{"compound": "PdAgO2", "space_group": "Pmna", "method": "MACE-MPA-0 (machine-learned potential)", "volume of the unit cell [Å³]": 112.2, "number of formula units Z": 2, "volume per atom [Å³]": 14.03}
{"compound": "Hf2 S4 Se2 Ta1", "space_group": "P3m1", "method": "rev-vdW-DF2", "volume of the unit cell (9 atoms) [Å³]": 202.8}
{"compound": "Mg3 N1 Zn1", "space_group": "Pm-3m", "method": "mBEEF", "unit cell volume (Z = 1) [Å³]": 76.34}
{"compound": "SnSe (tin(II) selenide)", "space_group": "P21/m", "method": "DFT (LDA)", "remark": "doubtful", "volume of the conventional unit cell (4 atoms) [Å³]": 98.89}
{"compound": "Al4 W1", "space_group": "Cm", "method": "DFT-r2SCAN", "unit cell volume [Å³]": 475.5, "number of atoms in the cell": 30}
{"compound": "Si1 Sn1", "space_group": "Amm2", "method": "DFT-PBEsol", "cell volume V [Å³]": 430.3, "number of atoms in the cell": 16, "volume per atom [Å³]": 26.89}
{"compound": "H8 Hg2 Na1 Rb3", "space_group": "P-3m1", "method": "DFT-r2SCAN", "unit-cell volume [Å³]": 264.3, "number of atoms in the cell": 14}
{"compound": "ZnSiO3", "space_group": "Ibam", "method": "DFT-r2SCAN", "unit-cell volume (40 atoms) [Å³]": 494.4, "volume per atom [Å³]": 12.36}
{"compound": "Al1 Ga2 In4 P7", "space_group": "Imm2", "method": "DFT-r2SCAN", "unit cell volume (Z = 2) [Å³]": 652.0}
{"compound": "L12 PtFe3", "space_group": "Pm-3m", "method": "EAM (force field)", "cell volume [Å³]": 47.73, "number of atoms in the cell": 4, "volume per atom [Å³]": 11.93}
{"compound": "K3 Na1 O10 S4", "space_group": "Pm", "method": "DFT-PBEsol", "volume of the unit cell [Å³]": 298.1, "number of formula units Z": 1}
{"compound": "Ag1 Ni1 Zn4", "space_group": "C2/m", "method": "DFT-r2SCAN", "cell volume [Å³]": 164.4, "number of atoms in the cell": 12}
{"compound": "NiSc2SbO6", "space_group": "P-1", "method": "r2SCAN+U+rVV10", "cell volume V (40 atoms) [Å³]": 496.0, "volume per atom [Å³]": 12.40}
{"compound": "O4 Si1 Sn1", "space_group": "Cmmm", "method": "WC", "unit cell volume [Å³]": 121.8, "number of atoms in the cell": 12, "volume per atom [Å³]": 10.15}
{"compound": "NaTaW3O12", "space_group": "C2/c", "method": "SCAN", "unit-cell volume [Å³]": 1091, "number of atoms in the cell": 68}
{"compound": "SmBiPo", "space_group": "Pnma", "method": "r2SCAN+rVV10", "volume of the unit cell (Z = 4) [Å³]": 379.6, "volume per atom [Å³]": 31.63}
{"compound": "Cr1 W3", "space_group": "Fm-3m", "method": "SevenNet-l3i5 (machine-learned potential)", "unit-cell volume (Z = 4) [Å³]": 239.9}
{"compound": "Ga1 Mg1 Pt6", "space_group": "P4/mmm", "method": "DFT-HSE06", "conventional cell volume (Z = 1) [Å³]": 119.3, "volume per atom [Å³]": 14.92}
{"compound": "KRbI2O6", "space_group": "Pm", "method": "DFT-r2SCAN", "unit cell volume [Å³]": 182.4, "number of formula units Z": 1}
{"compound": "La2YNi", "space_group": "Cmcm", "method": "DFT-r2SCAN", "unit-cell volume [Å³]": 459.8, "number of atoms in the cell": 16, "volume per atom [Å³]": 28.74}
{"compound": "rock salt cadmium(II) oxide", "method": "DFT (LDA)", "unit cell volume [Å³]": 100.4, "number of formula units Z": 4, "volume per atom [Å³]": 12.56}
{"compound": "W3VSe5Te3", "space_group": "Pm", "method": "r2SCAN+D3(BJ)", "conventional cell volume [Å³]": 268.3, "number of atoms in the cell": 12}
{"compound": "B1 Y1", "space_group": "R-3m", "method": "DFT-PBEsol", "unit cell volume (hexagonal axes) [Å³]": 199.6, "number of formula units Z": 6, "volume per atom [Å³]": 16.64}
{"compound": "Bi1 Na2 Rb1", "space_group": "Pmmn", "method": "WC", "unit cell volume [Å³]": 300.8, "number of atoms in the cell": 8}